{"formula": "ordered AgGaSe0.5S1.5", "sg": "No. 5", "case": "mobile electrons", "xc": "HSE06 + spin-orbit coupling", "Seebeck coefficient S at T = 900 K and doping concentration 1e+18 cm⁻³ [μV/K]": -418, "Seebeck coefficient S at T = 900 K and doping concentration 1e+19 cm⁻³ [μV/K]": -227, "Seebeck coefficient S at T = 900 K and doping concentration 1e+20 cm⁻³ [μV/K]": -82}
{"formula": "C12H16Cl2N2Si", "sg": "No. 2", "xc": "r²SCAN+rVV10", "bulk modulus B [GPa]": 13}
{"formula": "FrGdPo2", "sg": "No. 166", "xc": "r²SCAN+rVV10", "formation energy per atom [eV per atom]": -1.34}
{"formula": "ordered Ba0.5Sr0.5Nb2O6", "sg": "No. 123", "xc": "r²SCAN shifted to the HSE06 gap", "photon energy at which the direct absorption coefficient reaches 1 μm⁻¹ [eV]": 3.22, "calculated E_onset − Eg [eV]": 0.46, "photon energy at which the direct absorption coefficient reaches 10 μm⁻¹ [eV]": 3.69, "α_dir(589 nm) [per μm]": 0.00, "ideal solar cell efficiency η (thickness L = 0.5 μm, direct absorption) [%]": 3.8}